Calculated properties

DFT-r2SCAN gives BaMg4Sn8 (I4/mmm) a volume of the conventional unit cell of 694.7 Å³ and a number of formula units Z of 2. PET-OMAD-S (machine-learned potential) gives Sc2TiNbGe2 (P-4m2) a volume of the conventional unit cell of 109.5 Å³, a number of atoms in the cell of 6 and a volume per atom of 18.24 Å³. DFT-HSE06 predicts that Zr3TiPd12 (P-3m1) has a volume of the conventional unit cell (16 atoms) of 249.8 Å³. DFT-r2SCAN predicts that Y2Cu3Ga5 (P-4m2) has a volume of the conventional unit cell of 172.3 Å³ and a number of formula units Z of 1. SCAN+rVV10 gives ScPd2In2 (P-3m1) a volume of the conventional unit cell of 97.56 Å³ and a number of formula units Z of 1. WC gives CsK2I3 (P-3m1) a volume of the conventional unit cell (Z = 1) of 281.4 Å³. DFT-r2SCAN gives monoclinic WO2 a volume of the conventional unit cell of 133.1 Å³ and a number of atoms in the cell of 12. DFT-PBE predicts that rock-salt ZrN (Fm-3m) (remark: doubtful) has a volume of the conventional unit cell of 97.40 Å³, a number of formula units Z of 4 and a volume per atom of 12.17 Å³. DFT-r2SCAN gives ScNiH3 (Cmcm) a volume of the conventional unit cell of 156.2 Å³, a number of formula units Z of 4 and a volume per atom of 7.810 Å³. DFT-r2SCAN gives CuAl6 (Fmmm) a volume of the conventional unit cell (Z = 4) of 423.3 Å³ and a volume per atom of 15.12 Å³. DFT-r2SCAN gives Cu2InAlSe4 (I-4) a volume of the conventional unit cell of 368.2 Å³ and a number of atoms in the cell of 16. CHGNet 0.3.0 (machine-learned potential) gives ZrMoSiN (R3m) a volume of the conventional unit cell (hexagonal axes, 12 atoms) of 167.9 Å³ and a volume per atom of 13.99 Å³. DFT-r2SCAN predicts that LuRu2Ge2 (I4/mmm) has a volume of the conventional unit cell (10 atoms) of 172.5 Å³ and a volume per atom of 17.25 Å³. DFT-PBEsol gives Ru7Ir (Cmm2) a volume of the conventional unit cell (16 atoms) of 214.4 Å³. DFT (LDA) gives L21 Cu2NiSn a volume of the conventional unit cell (Z = 4) of 208.3 Å³. r2SCAN+U gives RbFe(SO4)2 (P-3) a volume of the conventional unit cell (Z = 1) of 171.1 Å³.